{"compound": "α-sodium antimony disulfide", "method": "LAK", "unit cell volume (Z = 4) [Å³]": 400.3, "volume per atom [Å³]": 25.02}